We ran DFT-HSE06 on Hf on Al's site next to Si on Al's site in alpha-Al2O3 (space group R-3c) (remark: Hf_Al–Si_Al(-4) can rearrange into a lower defect; some electrons of Hf_Al–Si_Al(-4) may be the host's own; shallow levels aren't counted) and found that its most negative stable charge state is -4 e. When Sn vacancy in rutile SnO2 (space group P42/mnm) is calculated with DFT-HSE06 (remark: v_Sn(-4) may not be converged; v_Sn can rearrange into a lower defect; shallow levels aren't counted), the most negative stable charge state is -4 e. When a La-on-Zr substitution complexed with a La-on-Zr substitution (LaZr–LaZr) in monoclinic zirconia (space group P2₁/c) is calculated with DFT-HSE06 (remark: shallow levels aren't counted), the most negative stable charge state is -2 e. When an Al-on-Ge substitution complexed with a Ga-on-Ge substitution (AlGe–GaGe) in rutile germanium dioxide is calculated with DFT-HSE06 (remark: shallow levels aren't counted), the most negative stable charge state is -2 e. We ran DFT-HSE06 on a B-on-C substitution complexed with a Si vacancy (BC–VSi) in 3C-silicon carbide (remark: B_C–v_Si(-1) can rearrange into a lower defect; shallow levels aren't counted) and found that its most negative stable charge state is -1 e. When Hf on In's site next to a vacancy of Zn in InGaZnO4 (space group P2/m) (an ordered alloy) is calculated with DFT-HSE06 (remark: shallow levels aren't counted), the most negative stable charge state is -1 e. We ran DFT-HSE06 on an Y-on-Ca substitution complexed with the F self-interstitial (Y_Ca–Fᵢ) in calcium fluoride (space group Fm-3m) (remark: the host may rearrange around Y_Ca–F_i(-2); shallow levels aren't counted) and found that its most negative stable charge state is -2 e.